With HSE06, we obtain for tetragonal BaIn2Te4 (I422) a conventional cell volume of 536.7 Å³ and a number of formula units Z of 2. With r2SCAN, we obtain for MgCd2BeS4 (Pm) a conventional cell volume (Z = 1) of 173.7 Å³. Calculations on WAlO4 (P21/c) with r2SCAN yield a conventional cell volume of 121.3 Å³ and a number of atoms in the cell of 12. With PBEsol, we obtain for trigonal InAl5P3Sb3 (P3m1) a conventional cell volume of 304.5 Å³ and a number of formula units Z of 1.